Computed values

We ran r²SCAN on Mg$_{6}$PdSn$_{2}$ in P$\bar{6}$2m, No. 189 and found that its interband contribution to ε$_{2}$ at 3 eV is 15 and its interband contribution to ε$_{2}$ at 5 eV is 3.3.

When Sr$_{2}$Pt$_{4}$BiSb$_{3}$ in P$\bar{4}$m2, No. 115 is calculated with r²SCAN, the interband contribution to ε$_{2}$ at 0.5 eV is 88, the interband contribution to ε$_{2}$ at 0.75 eV is 36, the interband contribution to ε$_{2}$ at 1 eV is 23, the interband contribution to ε$_{2}$ at 1.25 eV is 24, the interband contribution to ε$_{2}$ at 1.5 eV is 19 and the interband contribution to ε$_{2}$ at 2 eV is 13.

We ran r²SCAN on SrPt$_{3}$Al$_{5}$ in Cmcm, No. 63 and found that its interband contribution to ε$_{2}$ at 3 eV is 8.2 and its interband contribution to ε$_{2}$ at 5 eV is 5.7.

When Sr$_{2}$Cu$_{2}$In in Immm, No. 71 is calculated with r²SCAN, the interband contribution to ε$_{2}$ at 3 eV is 5.1 and the interband contribution to ε$_{2}$ at 5 eV is 5.0.

When Al5Si in Cm is calculated with r²SCAN, the interband contribution to ε$_{2}$ at 3 eV is 5.3 and the interband contribution to ε$_{2}$ at 5 eV is 1.3.

When Sr$_{2}$RuZnN in P4/mmm, No. 123 is calculated with r²SCAN, the interband contribution to ε$_{2}$ at 0.5 eV is 8.2, the interband contribution to ε$_{2}$ at 0.75 eV is 9.6, the interband contribution to ε$_{2}$ at 1 eV is 25, the interband contribution to ε$_{2}$ at 1.25 eV is 33, the interband contribution to ε$_{2}$ at 1.5 eV is 19 and the interband contribution to ε$_{2}$ at 2 eV is 10.

We ran r²SCAN on CaLaPd$_{2}$Pt$_{6}$B$_{2}$ in P6/mmm, No. 191 and found that its interband contribution to ε$_{2}$ at 0.5 eV is 87, its interband contribution to ε$_{2}$ at 0.75 eV is 45, its interband contribution to ε$_{2}$ at 1 eV is 37, its interband contribution to ε$_{2}$ at 1.25 eV is 39, its interband contribution to ε$_{2}$ at 1.5 eV is 19 and its interband contribution to ε$_{2}$ at 2 eV is 20.

We ran r²SCAN on Sr$_{2}$Au$_{3}$Sn$_{6}$ in P$\bar{6}$2m, No. 189 and found that its interband contribution to ε$_{2}$ at 0.5 eV is 52, its interband contribution to ε$_{2}$ at 0.75 eV is 54, its interband contribution to ε$_{2}$ at 1 eV is 45, its interband contribution to ε$_{2}$ at 1.25 eV is 29, its interband contribution to ε$_{2}$ at 1.5 eV is 26 and its interband contribution to ε$_{2}$ at 2 eV is 26.

We ran r²SCAN on SrRuZn$_{3}$ in Pm$\bar{3}$m, No. 221 and found that its interband contribution to ε$_{2}$ at 3 eV is 4.3 and its interband contribution to ε$_{2}$ at 5 eV is 8.2.

When Ba$_{4}$BiSn$_{3}$O$_{12}$ in Im$\bar{3}$m, No. 229 is calculated with r²SCAN, the interband contribution to ε$_{2}$ at 0.5 eV is 0.00, the interband contribution to ε$_{2}$ at 0.75 eV is 0.00, the interband contribution to ε$_{2}$ at 1 eV is 0.00, the interband contribution to ε$_{2}$ at 1.25 eV is 0.00, the interband contribution to ε$_{2}$ at 1.5 eV is 0.00 and the interband contribution to ε$_{2}$ at 2 eV is 1.3.

When perovskite-type NdRh3B is calculated with r²SCAN, the interband contribution to ε$_{2}$ at 0.5 eV is 17, the interband contribution to ε$_{2}$ at 0.75 eV is 15, the interband contribution to ε$_{2}$ at 1 eV is 10, the interband contribution to ε$_{2}$ at 1.25 eV is 15, the interband contribution to ε$_{2}$ at 1.5 eV is 18 and the interband contribution to ε$_{2}$ at 2 eV is 27.

When TaRhB in Cmcm, No. 63 is calculated with r²SCAN, the interband contribution to ε$_{2}$ at 3 eV is 20 and the interband contribution to ε$_{2}$ at 5 eV is 11.